At the r2SCAN meta-GGA level, BeO4Rh2 (Fd-3m) shows a unit cell volume of 535.4 Å³, a number of formula units Z of 8 and a volume per atom of 9.560 Å³. At the PET-OMat-S (machine-learned potential) level, AlIn3La2Te6 (Cm) shows a unit cell volume (24 atoms) of 852.5 Å³ and a volume per atom of 35.52 Å³. According to PET-OMAD-S (machine-learned potential), AgPtRuTi (F-43m) has a unit cell volume of 239.5 Å³ and a number of atoms in the cell of 16. At the r2SCAN meta-GGA level, Mg5N5V (Pbcm) shows a unit cell volume of 501.6 Å³ and a number of formula units Z of 4. At the MACE-MPA-0 (machine-learned potential) level, SrCaSnO4 (Cmcm) shows a unit cell volume (28 atoms) of 413.2 Å³ and a volume per atom of 14.76 Å³. At the SevenNet-0 (machine-learned potential) level, L10 NiPt (P4/mmm) shows a unit cell volume of 26.77 Å³ and a number of formula units Z of 1. At the r2SCAN+rVV10 level, alpha-AgGaO2 (R-3m) shows a unit cell volume (hexagonal axes) of 142.1 Å³ and a number of formula units Z of 3. According to BLYP, Ga2SnSrZn (Imm2) has a unit cell volume (Z = 2) of 255.3 Å³. According to r2SCAN+rVV10, OSn (R3) has a unit cell volume (hexagonal axes) of 879.4 Å³, a number of formula units Z of 24 and a volume per atom of 18.32 Å³. At the SCAN level, Li2ZrF6 (P-31m) shows a unit cell volume of 97.92 Å³, a number of formula units Z of 1 and a volume per atom of 10.88 Å³. According to PET-MAD-S 1.6 (machine-learned potential), ordered Sc0.25Al0.75N (P-43m) has a unit cell volume (8 atoms) of 91.26 Å³. According to r2SCAN meta-GGA, PtTe5 (P2/m) has a unit cell volume of 180.7 Å³, a number of atoms in the cell of 6 and a volume per atom of 30.11 Å³. According to WC, MoNa4O8W (F-43m) has a unit cell volume of 763.8 Å³ and a number of atoms in the cell of 56. According to DFT (PBEsol), Al2As3Ga (P3m1) has a unit cell volume of 137.2 Å³ and a number of formula units Z of 1. According to PET-MAD-S 1.6 (machine-learned potential), As2BaCaCd (Cmc2_1) has a unit cell volume of 567.5 Å³ and a number of formula units Z of 4. At the PET-MAD-S 1.6 (machine-learned potential) level, SnSi5 (P21/m) shows a unit cell volume of 267.6 Å³ and a number of formula units Z of 2. At the r2SCAN meta-GGA level, AgCuSn (P-6m2) shows a unit cell volume of 55.00 Å³ and a number of formula units Z of 1. At the r2SCAN meta-GGA level, Ca2IrPd7Al2 (Pmmm) shows a unit cell volume (12 atoms) of 192.5 Å³. At the r2SCAN meta-GGA level, AlSnZr6 (P4/mmm) shows a unit cell volume of 172.8 Å³ and a number of atoms in the cell of 8. According to r2SCAN meta-GGA, Ba2HfSe4 (P4_2/ncm) has a unit cell volume of 876.7 Å³, a number of atoms in the cell of 28 and a volume per atom of 31.31 Å³. At the GFN1-xTB (tight binding) level, Si4C (Imma) shows a unit cell volume of 351.9 Å³ and a number of formula units Z of 4. According to DFT (PBEsol), Mo2NbTaW2 (Amm2) has a unit cell volume of 193.2 Å³ and a number of formula units Z of 2. At the MACE-MPA-0 (machine-learned potential) level, Al4ScY (F-43m) shows a unit cell volume of 464.2 Å³ and a number of atoms in the cell of 24. At the r2SCAN meta-GGA level, Be7HgS5Se3 (P3m1) shows a unit cell volume (16 atoms) of 266.7 Å³. At the optB86b-vdW level, AlAuGa (F-43m) shows a unit cell volume (Z = 4) of 222.6 Å³ and a volume per atom of 18.55 Å³. According to r2SCAN meta-GGA, AgBa2O4Y (P4/mmm) has a unit cell volume (8 atoms) of 161.4 Å³. According to optPBE-vdW, AuCu2In2NiZr2 (P-4m2) has a unit cell volume (8 atoms) of 139.5 Å³. At the MACE-MPA-0+D3(BJ) (machine-learned potential) level, LaO6ScY2 (Cm) shows a unit cell volume (Z = 2) of 275.5 Å³. According to HISS, C4MoTa3 (I4/mmm) has a unit cell volume (Z = 2) of 171.1 Å³. According to SevenNet-l3i5 (machine-learned potential), BaNiO3-type BaS3Ti has a unit cell volume of 235.0 Å³ and a number of atoms in the cell of 10. According to vdW-DF3-opt2, SSeSi (P2_1/c) has a unit cell volume (Z = 4) of 294.1 Å³. According to r2SCAN+rVV10, GeNiPtSi (Pmc2_1) has a unit cell volume of 112.5 Å³ and a number of formula units Z of 2.